Computed values

Within HSE06 + spin-orbit coupling, conduction electrons in CsN2H5 (Pnma) is found to have a thermoelectric power at room temperature and a carrier density of 1e+18 cm⁻³ of -384 μV K⁻¹, a thermoelectric power at room temperature and a carrier density of 1e+19 cm⁻³ of -196 μV K⁻¹ and a thermoelectric power at room temperature and a carrier density of 1e+20 cm⁻³ of -59 μV K⁻¹. Conduction electrons in Cd4OS3 (Pmn2_1) was studied in r2SCAN + spin-orbit coupling, where its thermoelectric power at room temperature and a carrier density of 1e+18 cm⁻³ equals -248 μV K⁻¹, its thermoelectric power at room temperature and a carrier density of 1e+19 cm⁻³ equals -91 μV K⁻¹ and its thermoelectric power at room temperature and a carrier density of 1e+20 cm⁻³ equals -25 μV K⁻¹.